DFT results

Calculations on SnGeO4 (Pmmm) (+3% uniaxial strain along [100]) with MACE-MPA-0 (machine-learned potential) yield an atomic volume of 11.3 A^3/atom.